First-principles data

According to r²SCAN, Ba4 I2 Pt1 Te1 (P2/m) has a cell volume (8 atoms) of 343.0 Å³.

According to r²SCAN, Br1 Cs2 I1 Li2 O1 (I4mm) has a cell volume (14 atoms) of 409.2 Å³ and a volume per atom of 29.23 Å³.

At the r2SCAN+D3(BJ) level, Br1 Ga1 I2 (Cm) shows a cell volume of 304.3 Å³ and a number of formula units Z of 2.

According to r²SCAN, Ba2 Ir3 O8 (R-3m) has a cell volume (hexagonal axes) of 595.5 Å³ and a number of formula units Z of 3.

According to r²SCAN, Ac3 Be4 Nd1 O10 (P1) has a cell volume (18 atoms) of 215.3 Å³.

According to HSE06, Ta2SnO6 (C2/c) has a cell volume of 467.7 Å³ and a number of formula units Z of 4.

According to r2SCAN+rVV10, Al2 As4 Zn3 (P-42m) has a cell volume of 189.9 Å³ and a number of formula units Z of 1.

According to PBEsol, InAl4Sb2P3 (Cm) has a cell volume of 489.7 Å³ and a number of atoms in the cell of 20.

At the r2SCAN+rVV10 level, Al1 Te1 (C2/m) shows a cell volume (Z = 16) of 1011 Å³.

According to r²SCAN, BaCu2Sb2Se6 (P-1) has a cell volume (Z = 1) of 352.0 Å³ and a volume per atom of 32.00 Å³.

According to r²SCAN, Ba4 Er1 O12 Ru3 (Cm) has a cell volume of 576.8 Å³ and a number of formula units Z of 2.

At the r²SCAN level, S4 Si1 Sr2 (Ama2) shows a cell volume (28 atoms) of 710.1 Å³.